According to r²SCAN+rVV10 with HSE06 band edges, a S vacancy in F1 S2 Sb1 Sr1 (#2) (2i position, fractional coordinates 0.22, 0.96, 0.19) (remark: further charges may be stable) has a (2+/+) defect level above the top of the valence band of 1.32 eV, a (2+/+) defect level below the bottom of the conduction band of 0.74 eV, a (+/0) defect level above the top of the valence band of 1.40 eV and a (+/0) defect level below the bottom of the conduction band of 0.66 eV. At the r²SCAN level, Cu5 Ga7 Sr1 (#44) shows a worst-axis resistivity scaling figure of merit ρ0 × λ of 16.8 ×10⁻¹⁶ Ω m². At the r²SCAN+rVV10 with HSE06 band edges level, a Sn vacancy in chalcopyrite CdSnP₂ (#122) shows a (2+/+) defect level above the top of the valence band of 0.08 eV, a (2+/+) defect level below the bottom of the conduction band of 1.12 eV, a (+/0) defect level above the top of the valence band of 0.30 eV and a (+/0) defect level below the bottom of the conduction band of 0.90 eV. At the r²SCAN level, As3 Cd5 Cl1 O12 (#176) shows an electron effective mass m* of 0.29 m₀. According to r²SCAN+rVV10, SrLa5Sb6 (C2/m) has a worst-axis resistivity scaling figure of merit ρ0 × λ of 42.5 ×10⁻¹⁶ Ω m². According to r²SCAN, Ni4 Ta1 Zn1 (#216) has a formation enthalpy of -0.21 eV/atom. According to r²SCAN+rVV10, the (100) surface of orthorhombic Bi2Se3 (Pnma) (ending in Se over Bi) has an average surface stress (fxx + fyy)/2 (positive in tension) of 0.3 N/m. According to r²SCAN, antiperovskite Mn₃CuN has an absorptive part of the interband relative permittivity at 3 eV of 14 and an absorptive part of the interband relative permittivity at 5 eV of 9.0. According to r²SCAN+U+rVV10, TiGe2O6 (P42/mnm) has a D_calc of 5.53 g/cm^3 and an E_hull (compound itself excluded from the hull) of 28 meV/atom. According to the study of a defect (r²SCAN, against HSE06's band edges, with one trapped carrier's self-interaction removed), a substitutional F impurity at the O site in B2 Hf1 Mg1 O6 (#148) has a ΔHf of the defect at EF = E_VBM + Eg/2 in its most favorable growth limit of 0.83 eV. At the r²SCAN+U level, Bi1 Fe1 O5 Zn1 (#14) shows an elastic constant C11 of 143 GPa, an elastic constant C12 of 67.0 GPa, an elastic constant C13 of 75.5 GPa, an elastic constant C22 of 205 GPa, an elastic constant C23 of 93.4 GPa and an elastic constant C33 of 157 GPa. According to r²SCAN with HSE06 band edges, a substitutional Mg impurity at the Cu site in stannite-type Cu₂ZnGeSe₄ (at the chemical potential limit most favorable to the defect) has a ΔHf (EF = E_VBM + Eg/2) of 0.55 eV. At the DD-RSH-CAM level, an O vacancy in Bi2 O2 S1 (#58) (remark: further charges may be stable) shows a (2+/+) defect level above the top of the valence band of 1.58 eV, a (2+/+) defect level below the bottom of the conduction band of 0.00 eV, a (+/0) defect level above the top of the valence band of 1.57 eV and a (+/0) defect level below the bottom of the conduction band of 0.00 eV. At the r²SCAN level, CaPb3Dy2Ta2O12 (Pc) shows a D_calc of 8.95 g/cm^3. At the r²SCAN level, Ti4SiC3 (P63/mmc) (spin-orbit: if heavy) shows a ρph(300 K) along the best-conducting direction (r2SCAN, SOC-corrected where applicable) of 24.05 μΩ cm, a ratio of worst-direction to best-direction resistivity in r2SCAN, after any SOC correction of 1.29, a phonon-limited resistivity at 77 K from the Ziman formula (r2SCAN, including any spin-orbit correction) of 2.04 μΩ cm, a relative increase in electron-phonon resistivity with temperature at 300 K in r²SCAN (spin-orbit correction included, if any) of 0.456 % per K, a Drude relaxation time at 300 K (r2SCAN, with any spin-orbit correction) of 12.5 fs and an ωp (r2SCAN + SOC correction, if any) of 3.88 eV. According to r²SCAN, FrInPb (P4/nmm) has a DOS at EF with SOC of 0.14 per eV per atom. At the r²SCAN level, CeAgAs2 (P4/nmm) shows an unscreened plasma frequency of 2.64 eV, a vF,rms of 2.21 ×10⁵ m/s, a resistivity–mean free path product (ρλ) of 28.2 ×10⁻¹⁶ Ω m², a lowest free-carrier plasma energy of 0.49 eV, a maximum Drude plasma frequency of 3.21 eV and a ρλ along the most favorable axis of 19.5 ×10⁻¹⁶ Ω m². According to r²SCAN, Mo1 N4 Ti1 Zn2 (#156) has a mean atomic volume of 10.6 Å3/atom. According to GGA-PBEsol, Al3 As1 P2 (#25) has a wavenumber of the lowest-lying optical phonon at the Brillouin zone centre (negative if imaginary) of 73.17 cm-1, a mean electronic dielectric constant ε∞ of 8.692, an orientation-averaged phonon thermal conductivity at 300 K of 35.67 W/m-K, a mean phonon thermal conductivity κph at 300 K, excluding phonon-isotope scattering of 35.67 W/m-K and a mean long-wavelength refractive index of 2.948. According to r²SCAN and r²SCAN+rVV10, Br2 Nb1 O1 (#5) (remark: signs depend on the cell's orientation) has a Pockels tensor component r63 of 0.45 pm/V and a Pockels tensor component r61 of -0.36 pm/V. According to r²SCAN, As2 Sc6 Sn1 Te3 (#12) has an EFG tensor eigenvalue Vzz for Sn of -2.25 ×10²¹ V/m², an electric field gradient asymmetry η at the tin nucleus of 0.24, an EFG tensor eigenvalue Vzz for As of -0.89 ×10²¹ V/m², an electric field gradient asymmetry η at the arsenic nucleus of 0.10, a magnitude of CQ(As) of 6.66 MHz and a frequency of the uppermost As NQR line of 3.34 MHz. According to r²SCAN+rVV10, Au1 Se1 Te2 Y4 (#10) has an elastic constant C11 of 113 GPa, an elastic constant C12 of 38.8 GPa, an elastic constant C13 of 50.1 GPa, an elastic constant C22 of 115 GPa, an elastic constant C23 of 53.0 GPa and an elastic constant C33 of 98.5 GPa. According to r²SCAN, O6 Pb2 Sb1 Y1 (#12) (shear strain of +1.5% between the [001] and [010] directions) has a strain-induced change in total energy of 0.673 meV/atom and a τ of 1.002 GPa. At the r²SCAN with HSE06 band edges level, an O vacancy in Mg3 O6 W1 (#148) (18f site, fractional coordinates 0.02, 0.2, 0.4) (remark: further charges may be stable) shows a 0–0 transition energy for hole capture starting from charge state +1 of 3.79 eV, a reorganization energy for hole capture by the q = +1 defect of 1.55 eV, a mean phonon energy Eph for capture of a hole by the +1 charge state of 57 meV, a lower bound on the electron–phonon coupling strength (Huang–Rhys S) for hole capture at defect charge +1 of 27.1, a classical nonradiative hole-trapping barrier (defect charge +1 before capture) of 0.81 eV and an Eem (radiative h⁺ capture, initial charge +1) of 2.24 eV. At the r²SCAN level, Ca2 O6 Rh1 Ru1 (#14) shows an EFG tensor eigenvalue Vzz for Ca of -2.18 ×10²¹ V/m², an electric field gradient asymmetry η at the calcium nucleus of 0.12, a magnitude of CQ(Ca) of 2.15 MHz, a frequency of the uppermost Ca NQR line of 0.460 MHz, an EFG tensor eigenvalue Vzz for Rh of 1.43 ×10²¹ V/m² and an electric field gradient asymmetry η at the rhodium nucleus of 0.91. According to r²SCAN, CoPt6In (P4/mmm) (+1% biaxial strain in the (001) plane) (remark: not the ground state) has a N(E) within ~0.2 eV of EF of 0.787 states/eV per atom, a spin polarization near the Fermi level of 5.34 %, a maximum site-projected spin moment of 2.357 Bohr magnetons, a strain-induced change in total energy of 2.279 meV/atom and an average in-plane stress (tensile positive) of 2.325 GPa. At the r²SCAN level, Ta5 Ti1 W2 (#139) shows an average Ti Bader charge of 1.08 e, an average Ta Bader charge of 0.11 e and an average W Bader charge of -0.82 e. According to r²SCAN, Ti8V2Fe (C2/m) has an elastic constant C11 of 181 GPa, an elastic constant C12 of 80.1 GPa, an elastic constant C13 of 56.7 GPa, an elastic constant C22 of 157 GPa, an elastic constant C23 of 82.1 GPa and an elastic constant C33 of 174 GPa. At the HSE06 + spin-orbit coupling level, In1 Sb1 Se1 (#8) shows a Seebeck coefficient α (undoped, direction of maximum σ, T = 900 K) of -306 uV/K, a Seebeck coeff. (intrinsic, 2nd most conductive direction, 900 K) of -613 uV/K and a thermopower S at 900 K (undoped, direction of third-highest electrical conductivity) of -286 uV/K. At the HSE level, CuGaTe2 (P-4m2) shows a calculated band gap Eg of 0.70 eV. Experimentally, CuGaTe2 (phase not stated) has a band gap of 1.23 eV (298 K, direct). At the r²SCAN shifted to the HSE06 gap level, F6 Hg1 Li1 Mg1 (#15) shows a refractive index at 19° from [001] at a wavelength of 589 nm of 0.63, an index of refraction along b at a wavelength of 589 nm of 0.31 and a refractive index at 589 nm for light polarized at 21° to a of 1.59. According to r²SCAN, B2 K2 O6 Sn1 (#166) has a B 2p orbital occupancy per atom of 1.0, a band center ε_2p − E_VBM of occupied B states of -4.70 eV, an O 2p orbital occupancy per atom of 5.0 and a band center ε_2p − E_VBM of occupied O states of -2.98 eV.